compound  space group  system  method  remark  result
BaSrH₂F₆  C2/c, monoclinic  -  r2SCAN meta-GGA  -  average QTAIM charge of Ba 1.73 e; average QTAIM charge of Sr 1.75 e; average QTAIM charge of H 0.73 e; average QTAIM charge of F -0.83 e
CoSbO₂(PO₄)  P-1, triclinic  -  r²SCAN+U+rVV10  -  formation energy per atom -1.88 eV per atom
Y₂Ni₃RuGe₄  P-4m2, tetragonal  -  r2SCAN meta-GGA  -  DOS at E_F 0.34 per eV per atom
C₁₈H₂₄N₄O₈S₂  P-1, triclinic  -  r²SCAN+rVV10  -  electron effective mass m_e* (7° off the b-axis) 20 m₀
beta-silver metavanadate  Cm, monoclinic  -  r2SCAN meta-GGA  signs depend on the cell's orientation  Pockels coefficient r31 -1.57 pm/V; Pockels coefficient r62 0.66 pm/V; Pockels coefficient r51 0.64 pm/V; Pockels coefficient r42 -0.58 pm/V; Pockels coefficient r33 -0.56 pm/V; Pockels coefficient r21 -0.15 pm/V
CaSn₅Se₆  C2/m, monoclinic  mobile electrons  r²SCAN + SOC  The undoped crystal's own electrons and holes change the coefficient by 10 μV/K or more up to 10¹⁹ per cm³ at 600 K and up to 10¹⁹ at 900 K, and the second set's often at heavier doping and lower temperature too. Those values hang on the gap, and on giving electrons and holes the same relaxation time. r2SCAN usually makes a gap too narrow. HSE06 gives these bands a gap of 0.35 eV  Seebeck coefficient at 600 K and a carrier concentration of 1e+18 cm⁻³ -116 μV/K; Seebeck coefficient at 600 K and a carrier concentration of 1e+19 cm⁻³ -285 μV/K; Seebeck coefficient at 600 K and a carrier concentration of 1e+20 cm⁻³ -154 μV/K; Seebeck coefficient at 600 K and a carrier concentration of 1e+21 cm⁻³ -53 μV/K
Mg₂TeSe  Cm, monoclinic  vacancy on the magnesium sublattice (V_Mg), crystallographic site 2a located at 0.23, 0, 0.74  r²SCAN+rVV10 with HSE06 band edges  -  number of unpaired electrons (q = -1) 1; number of unpaired electrons (q = -2) 0.00
Mg₂Mn₃AlS₈  C2/m, monoclinic  -  r2SCAN meta-GGA  -  formation energy per atom -1.15 eV per atom
La2NiIr2  Immm  -  r2SCAN meta-GGA  -  interband ε_2 at 0.5 eV 62; interband ε_2 at 0.75 eV 46; interband ε_2 at 1 eV 31; interband ε_2 at 1.25 eV 27; interband ε_2 at 1.5 eV 28; interband ε_2 at 2 eV 26
K3Ca2MoO6  C2/m  -  r²SCAN+U  -  E above hull 32 meV per atom; density 3.64 g/cm3
Ca₇Mg₁₆GeF₄₈  P1, triclinic  -  r²SCAN0  -  net magnetization 0.00 μB per atom
C₁₅H₁₇ClN₂O  P-1, triclinic  -  r²SCAN+rVV10  -  principal component of the electric field gradient at the oxygen site -14.0 ×10²¹ V/m²; electric field gradient asymmetry η at the oxygen nucleus 0.81; magnitude of e²qQ/h at the O site 8.68 MHz; O NQR frequency ν_NQR (highest line) 2.37 MHz; principal component of the electric field gradient at the chlorine site -1.67 ×10²¹ V/m²; electric field gradient asymmetry η at the chlorine nucleus 0.65
barium iron niobate  Fm-3m, cubic  chlorine substitutional on oxygen (Cl_O), 1 in every 24 substituted  GGA-PBEsol  not the ground state  net magnetic moment of the simulation cell (spin only) 19 μ_B; highest spin magnetic moment among all atomic sites 3.790 μ_B
beta-silicon nitride  -  oxygen–carbon complex (O_N–C_N)  HSE06 hybrid DFT  -  total magnetization for charge state q = +2 0 μ_B; total magnetization for charge state q = +1 1 μ_B; total magnetization for charge state q = 0 0 μ_B
Nb₂NiSeS₄  Cmcm, orthorhombic  -  r²SCAN+rVV10  -  resistivity–mean free path product along the worst axis 910 ×10⁻¹⁶ Ω m²
copper selenate  P-1, triclinic  -  r2SCAN meta-GGA  -  electron effective mass at 7° from the a axis 12 m₀; electron effective mass at 12° from the c axis 31 m₀